Simulation summary

Crystal & Space group & Method & Result \\
\hline
Cu$_2$MoO$_4$ & Fddd & DFT (r2SCAN) & volume of the conventional unit cell (56 atoms) 821.5 Å³ \\
potassium lanthanum fluoride & P4/mmm & DFT (PBEsol) & volume of the conventional unit cell (6 atoms) 101.0 Å³ \\
Cs$_3$Au$_2$Cl & P4/mmm & DFT (r2SCAN) & volume of the conventional unit cell 227.4 Å³; number of atoms in the cell 6 \\
BaMg$_2$In$_2$ & I4/mmm & hybrid DFT (HSE06) & volume of the conventional unit cell (Z = 2) 301.0 Å³; volume per atom 30.10 Å³ \\
HgZnS2 & P4/mmm & DFT (PBEsol) & volume of the conventional unit cell 73.39 Å³; number of atoms in the cell 4 \\
WRh3Ir2 & Pmmn & DFT (r2SCAN) & volume of the conventional unit cell (12 atoms) 169.9 Å³ \\
Ta$_2$Ni$_2$Ru & I4/mmm & DFT (r2SCAN) & volume of the conventional unit cell (10 atoms) 139.9 Å³ \\
KAs2Te & P21/m & r²SCAN+rVV10 & volume of the conventional unit cell (16 atoms) 507.7 Å³; volume per atom 31.73 Å³ \\
cubic argentous oxide & Pn-3m & DFT (PBEsol) & volume of the conventional unit cell 104.1 Å³; number of atoms in the cell 6; volume per atom 17.35 Å³ \\
kieserite-type FeSO$_4$·H$_2$O & - & r²SCAN+U & volume of the conventional unit cell 367.6 Å³; number of formula units Z 4 \\
CoIr3Si4 & Pm & MACE-MPA-0 (machine-learned potential) & volume of the conventional unit cell (Z = 1) 110.3 Å³; volume per atom 13.79 Å³ \\
PtSnS & Pca2$_1$ & DFT (PBE) & volume of the conventional unit cell (Z = 4) 238.4 Å³ \\
Sc$_2$HfCo$_3$ & P4/mmm & MACE-MPA-0 (machine-learned potential) & volume of the conventional unit cell (Z = 1) 92.58 Å³; volume per atom 15.43 Å³ \\
Cd2Be3S3Se2 & Imm2 & PET-OMAD-S (machine-learned potential) & volume of the conventional unit cell (20 atoms) 380.3 Å³ \\
ZrNiAg$_2$ & P-1 & DFT (r2SCAN) & volume of the conventional unit cell (Z = 4) 271.2 Å³ \\
TiV$_4$AlC$_2$ & P-6m2 & hybrid DFT (HSE06) & volume of the conventional unit cell 95.06 Å³; number of formula units Z 1; volume per atom 11.88 Å³ \\
GaAl$_2$Sb$_3$ & P3m1 & PBE+D3(BJ)-ATM+SOC & volume of the conventional unit cell 174.3 Å³; number of formula units Z 1; volume per atom 29.06 Å³ \\
CuS & F-43m & r²SCAN+rVV10 & volume of the conventional unit cell 136.1 Å³; number of atoms in the cell 8; volume per atom 17.02 Å³ \\
W2Os3Ir3 & P21/m & DFT (PBEsol) & volume of the conventional unit cell 229.0 Å³; number of formula units Z 2 \\
CoNiRuSi6 & Imm2 & revPBE & volume of the conventional unit cell (Z = 2) 252.4 Å³; volume per atom 14.02 Å³ \\
silicon dioxide & Fddd & Tersoff (force field) & volume of the conventional unit cell 717.5 Å³; number of formula units Z 16 \\
TlInClBr & P4mm & PET-OMat-S (machine-learned potential) & volume of the conventional unit cell 126.6 Å³; number of formula units Z 1 \\
antimony tritelluride & Pnma & rVV10 & volume of the conventional unit cell 700.8 Å³; number of formula units Z 4 \\
Zr3Nb3N4 & R32 & r²SCAN+SOC & volume of the conventional unit cell (hexagonal axes) 400.7 Å³; number of formula units Z 3 \\